We ran DFT-r2SCAN on PtAu$_{3}$Zn$_{8}$ (Fmmm) and found that its partial DOS of Pt 5d states at E$_{F}$ per eV and Pt atom is 0.17, its partial DOS of Au 5d states at E$_{F}$ per eV and Au atom is 0.047 and its partial DOS of Zn 3d states at E$_{F}$ per eV and Zn atom is 0.007. We ran r2SCAN+rVV10 on ordered W$_{0.75}$Mo$_{0.25}$TeSe (P3m1) and found that its W–Se nearest-neighbor distance is 2.55 Å, its Mo–Te nearest-neighbor distance is 2.70 Å and its W–Te nearest-neighbor distance is 2.70 Å. We ran DFT-r2SCAN on MgAgAuAl (F$\bar{4}$3m) and found that its modulus of rigidity is 34.4 GPa, its Young's modulus E is 93.0 GPa, its Poisson's ratio is 0.35, its crystal density is 8.88 g/cc, its bulk modulus under hydrostatic loading is 105 GPa and its A$_{U}$ is 3.5. We ran r2SCAN+rVV10 on Fm-3m Au(110) on Pnma Sb2Se3(100) and found that its d$_{min}$ (film–substrate) is 2.56 Å and its interfacial dipole is 0.545 eV.